DFT results

1. Ba3FeS5 (Pnma): r2SCAN+rVV10 total magnetic moment per formula unit 4.00 μB